Calculations on tetragonal AgBO2 (I-42d) with r2SCAN yield a band gap E_g neglecting spin-orbit coupling (r2SCAN) of 1.73 eV.

With r2SCAN+rVV10, we obtain for monoclinic C16H14MnN8 (P21/c) an E above hull of 220 meV per atom, an energy of cohesion of 5.07 eV/atom and a crystal density of 1.49 g/cm3.

Calculations on Ba3Te2Se (Immm) with r2SCAN+rVV10 yield a tellurium electric field gradient (V_zz) of 1.28 ×10²¹ V/m², an EFG asymmetry (Te) of 0.20, a selenium electric field gradient (V_zz) of 1.92 ×10²¹ V/m² and an EFG asymmetry (Se) of 0.86.

With r2SCAN+U, we obtain for the rhombohedral CaTiMo(AsO4)3 (10-14) surface (R3c) a surface energy σ of 0.7 J m⁻².

With r2SCAN, we obtain for Ti3O5 (Cmcm) a net magnetic moment μ of 0.2 μ_B/atom.

Calculations on orthorhombic Sc2NiSn6 (Cmmm) with r2SCAN yield a number of electrons in occupied 3d states per Sc atom of 2.0, a scandium 3d band centre (filled states only, Fermi level at zero) of -1.68 eV, a number of electrons in occupied 3d states per Ni atom of 8.9, a nickel 3d band centre (filled states only, Fermi level at zero) of -2.18 eV, a number of electrons in occupied 5s states per Sn atom of 1.4 and a tin 5s band centre (filled states only, Fermi level at zero) of -7.46 eV.

With r2SCAN, we obtain for rhombohedral Na4Cr3VSe8 (R-3m) a hole effective mass in the ab plane of 3.0 m_0 and a hole effective mass along c of 4.1 m_0.

Calculations on triclinic C30H30Gd2N2O16 (P-1) with r2SCAN+rVV10 yield a nitrogen electric field gradient (V_zz) of -7.26 ×10²¹ V/m², an EFG asymmetry (N) of 0.13, a magnitude of e²qQ/h at the N site of 3.59 MHz, a highest ν_NQR(N) of 2.81 MHz, a gadolinium electric field gradient (V_zz) of -5.18 ×10²¹ V/m² and an EFG asymmetry (Gd) of 0.95.